We ran PBEsol on intermetallic Mo2MnFe (P4/mmm) and found that its conventional cell volume is 52.00 Å³ and its number of atoms in the cell is 4.